DFT results

Q: What does r2SCAN+rVV10 give for Zn₃Al₂Te₆ [R3]?
A: The conventional cell volume (hexagonal axes) is 982.7 Å³ and the number of formula units Z is 3.

Q: What does r²SCAN give for K2In2As3 [C2/m]?
A: The conventional cell volume (28 atoms) is 903.6 Å³.

Q: What does r2SCAN+D4 give for cubic spinel CdIn₂O₄?
A: The conventional cell volume is 773.4 Å³ and the number of formula units Z is 8.

Q: What does PBE give for Ca₈GeC [Fm3̄m]?
A: The conventional cell volume (40 atoms) is 1371 Å³.

Task: estimate the r2SCAN+D3(BJ) result for Sn2GeS2Se4 [P3m1].
Answer: conventional cell volume (Z = 1) 216.3 Å³ and volume per atom 24.03 Å³

Task: estimate the PBE result for In4Ga3Sb7 [R3m].
Answer: conventional cell volume (hexagonal axes) 1418 Å³ and number of atoms in the cell 42

Task: estimate the PBEsol result for Y₃GeTeSe [C2].
Answer: conventional cell volume 304.4 Å³, number of atoms in the cell 12 and volume per atom 25.37 Å³

Q: What does r²SCAN give for Bi₄MgO₈ [P1̄]?
A: The conventional cell volume is 198.0 Å³ and the number of atoms in the cell is 13.

Q: What does r²SCAN give for Sc₈Ru₄Rh₃ [Pm3̄m]?
A: The conventional cell volume (Z = 1) is 260.1 Å³.

Q: What does SevenNet-l3i5 (machine-learned potential) give for RuNbN₂ [P4/mmm]?
A: The conventional cell volume (Z = 1) is 42.96 Å³.

Q: What does PET-MAD-S 1.6 (machine-learned potential) give for Mg₅In [P6̄2m]?
A: The conventional cell volume is 135.0 Å³ and the number of atoms in the cell is 6.

Q: What does r²SCAN give for Y2ScRu9 [R-3m]?
A: The conventional cell volume (hexagonal axes) is 609.5 Å³ and the number of formula units Z is 3.

Task: estimate the PBEsol result for Zn₂Cd₂Se₃Te [Pm].
Answer: conventional cell volume 212.3 Å³, number of formula units Z 1 and volume per atom 26.53 Å³

Q: What does r²SCAN give for MgTe [F-43m]?
A: The conventional cell volume (8 atoms) is 270.4 Å³.

Task: estimate the revPBE result for InBAs₂ [P3m1].
Answer: conventional cell volume (4 atoms) 86.35 Å³ and volume per atom 21.59 Å³

Task: estimate the r²SCAN result for BaCu₂SnS₄ [P3₁21].
Answer: conventional cell volume (Z = 3) 555.6 Å³ and volume per atom 23.15 Å³